AgCuWS4 (space group I222), interstitial H / r2SCAN+rVV10, against HSE06's band edges / donor ionisation energy (E_C − E_D) 1.11 eV / acceptor transition level relative to the valence band maximum 2.05 eV / ionization energy of the deepest defect level, measured from the nearer band edge 1.11 eV / formation energy of H_i⁺ at the VBM 0.60 eV